Simulation summary

| Formula | Space group | Method | Remark | Result |
|---|---|---|---|---|
| Ca3SrO4 | Cmmm | DFT-PBEsol | - | lowest q = 0 optical phonon frequency ν_opt (minus sign if imaginary) 141.4 cm-1; average electronic part of the relative permittivity 3.878; mean κ_lat (T = 300 K) 8.931 W m-1 K-1; Tr(κL)/3 at 300 K with zero isotopic mass variance 8.999 W m-1 K-1; zero-frequency electronic refractive index (directional average) 1.969 |
| tetragonal Al1 Ru3 Ta2 | P4/mmm | optB88-vdW | doubtful: it includes the strain energy of another functional's geometry | ΔEf -0.55 eV per atom |
| La6Ir3Cu | P21/m | DFT (r2SCAN) | - | number of electrons in occupied 3d states per Cu atom 9.7; occupied Cu 3d band centre relative to EF -2.97 eV |
| orthorhombic Al1 Mn2 Y1 | Pmc2₁ | DFT (r2SCAN) | - | ΔEf -0.25 eV per atom |
| tetragonal Ge2 Pt2 Sr1 | P4/nmm | DFT (r2SCAN) | has imaginary modes | softest phonon mode frequency (negative if unstable) -37 cm-1; highest lattice vibrational frequency 217 cm-1 |
| K4ZnAs2 | R-3m | hybrid DFT (HSE06) | - | clamped-ion dielectric permittivity ε(∞) 4.43; refractive index n 2.10; linear birefringence 0.296; sub-bandgap reflectance 0.126; electronic polarizability 31.8 Å³ per formula unit |
| Bi4As4Se8TeS3 | Pm | DFT (LDA) | - | calculated band gap Eg 0.18 eV |
| triclinic C₁₆H₁₃Cl₅CoN₄ | P-1 | r2SCAN+rVV10 | - | total magnetic moment per atom 0.08 μ_B/atom |